Calculated properties

## non-crystalline (HfO2)0.578(TiO2)0.235(Ta2O5)0.07(ZrO2)0.118
r2SCAN+rVV10 results
remark: a learned potential made the glass
density: 7.81 g/cm3

## orthorhombic In4LaNi in Cmcm
r2SCAN+rVV10 results
density: 8.04 g/cm3
decomposition energy ΔE_d (compound minus competing phases): -22 meV atom⁻¹
energy of cohesion: 3.79 eV atom⁻¹
Fermi-level density of states: 0.37 per eV per atom

## trigonal GdLiTe2 in P3m1
r²SCAN results
density: 5.39 g/cm3
decomposition energy ΔE_d (compound minus competing phases): 15 meV atom⁻¹
energy of cohesion: 4.03 eV atom⁻¹

## monoclinic AlBa3GeLaO8 in Pc
r²SCAN results
density: 5.71 g/cm3
decomposition energy ΔE_d (compound minus competing phases): 21 meV atom⁻¹
energy of cohesion: 5.92 eV atom⁻¹

## cubic ordered Ga0.25Al0.75P in P-43m
r²SCAN results
density: 2.78 g/cm3
decomposition energy ΔE_d (compound minus competing phases): 3 meV atom⁻¹
energy of cohesion: 4.08 eV atom⁻¹

## monoclinic Pb2Rb2Se3 in C2/c
r2SCAN+rVV10 results
density: 5.71 g/cm3
decomposition energy ΔE_d (compound minus competing phases): -9 meV atom⁻¹
energy of cohesion: 3.23 eV atom⁻¹

## rhombohedral InLi4O2 in R-3m
r2SCAN+rVV10 results
density: 3.63 g/cm3
decomposition energy ΔE_d (compound minus competing phases): 134 meV atom⁻¹
energy of cohesion: 3.70 eV atom⁻¹
Fermi-level density of states: 0.11 per eV per atom

## hexagonal C2Lu4SbSn in P-6m2
r²SCAN results
density: 9.843 g/cm3
nearest-neighbor distance averaged over all atoms: 2.607 Å
a-axis length: 3.549 Å
lattice constant c: 14.91 Å
⟨d_NN⟩ (Lu site, 3-fold coordination): 2.416 Å

## La3Ir0.5Nb0.5O7 in Cmcm, random alloy
r²SCAN results
density: 6.84 g/cm3
volume expansion relative to Vegard's rule: 0.5 %

## triclinic F19O5V6 in P1
r2SCAN+U+rVV10 results
density: 3.46 g/cm3

## Hg5Re2O10 in P21/c
r2SCAN+rVV10 results
density: 8.77 g/cm3
decomposition energy ΔE_d (compound minus competing phases): -30 meV atom⁻¹
energy of cohesion: 3.98 eV atom⁻¹

## tetragonal GeNb4Se4Si3 in I-42m
r2SCAN+D3(BJ) results
density: 6.352 g/cm3
nearest-neighbor distance averaged over all atoms: 2.582 Å
a-axis length: 4.866 Å
lattice constant c: 18.64 Å
average distance from Si to its 8 nearest neighbors: 2.532 Å
average distance from Ge to its 8 nearest neighbors: 2.549 Å

## monoclinic HfLa2N2O4Ti in Pc
r²SCAN results
density: 7.51 g/cm3
decomposition energy ΔE_d (compound minus competing phases): 17 meV atom⁻¹
energy of cohesion: 7.03 eV atom⁻¹

## non-crystalline Ge24Si13As19Te9.7Se34.3
a learned potential results
density: 4.289 g/cm3
number density n: 34.545 atoms/nm³
average coordination number Z: 2.950

## Ta3MoSnP3 in Amm2
r²SCAN results
density: 10.48 g/cm3
nearest-neighbor distance averaged over all atoms: 2.538 Å
a-axis length: 3.320 Å
b-axis lattice constant: 6.813 Å
lattice constant c: 11.91 Å
⟨d_NN⟩ (Sn site, 6-fold coordination): 2.735 Å

## tetragonal As2Ge3TeZn2 in P-4m2
r2SCAN+rVV10 results
density: 5.47 g/cm3
decomposition energy ΔE_d (compound minus competing phases): 33 meV atom⁻¹
energy of cohesion: 3.23 eV atom⁻¹